Task: estimate the r2SCAN+rVV10 shifted to the HSE06 gap result for CsRb(O2)Cl (Cm).
Answer: calculated onset above band gap 2.60 eV, onset of direct absorption at 10 per μm 5.28 eV, direct absorption at 589 nm 0.00 per μm and efficiency of an ideal solar cell 0.5 μm thick by direct absorption 0.3 %